DFT results

* rhombohedral Au4Ca2SrY (R-3m): r2SCAN states at the Fermi level per eV per atom of its element (Sr 4d) 0.73, states at the Fermi level per eV per atom of its element (Ca 3d) 0.43, states at the Fermi level per eV per atom of its element (Y 4d) 0.98, states at the Fermi level per eV per atom of its element (Au 5d) 0.060
* Cu4ZnS4 (I-42m): r2SCAN states at the Fermi level per eV per atom of its element (Cu 3d) 0.54, states at the Fermi level per eV per atom of its element (Zn 3d) 0.027, states at the Fermi level per eV per atom of its element (S 3p) 0.64
* orthorhombic Au4GeLa (Cmcm): r2SCAN states at the Fermi level per eV per atom of its element (La 5d) 0.44, states at the Fermi level per eV per atom of its element (La 4f) 0.079, states at the Fermi level per eV per atom of its element (Au 5d) 0.077, states at the Fermi level per eV per atom of its element (Ge 4s) 0.049, states at the Fermi level per eV per atom of its element (Ge 4p) 0.41
* monoclinic S8Ti3U (C2/m): r²SCAN+rVV10 states at the Fermi level per eV per atom of its element (U 6d) 0.15, states at the Fermi level per eV per atom of its element (U 5f) 1.33, states at the Fermi level per eV per atom of its element (Ti 3d) 0.85, states at the Fermi level per eV per atom of its element (S 3p) 0.056
* monoclinic Fe3GeNi6 (P21/m): r2SCAN states at the Fermi level per eV per atom of its element (Fe 3d) 0.61, states at the Fermi level per eV per atom of its element (Ni 3d) 0.56, states at the Fermi level per eV per atom of its element (Ge 4s) 0.055, states at the Fermi level per eV per atom of its element (Ge 4p) 0.25
* hexagonal Rh3Ti (P63/mmc): r2SCAN states at the Fermi level per eV per atom of its element (Ti 3d) 0.76, states at the Fermi level per eV per atom of its element (Rh 4d) 0.61
* hexagonal Bi2Ca3PtSn3 (P-62m): r²SCAN+rVV10 states at the Fermi level per eV per atom of its element (Ca 3d) 0.26, states at the Fermi level per eV per atom of its element (Pt 5d) 0.34, states at the Fermi level per eV per atom of its element (Sn 5s) 0.11, states at the Fermi level per eV per atom of its element (Sn 5p) 0.40, states at the Fermi level per eV per atom of its element (Bi 6s) 0.029, states at the Fermi level per eV per atom of its element (Bi 6p) 0.33
* Sc5Ru6Al (Immm): r2SCAN states at the Fermi level per eV per atom of its element (Sc 3d) 0.31, states at the Fermi level per eV per atom of its element (Ru 4d) 1.03, states at the Fermi level per eV per atom of its element (Al 3p) 0.28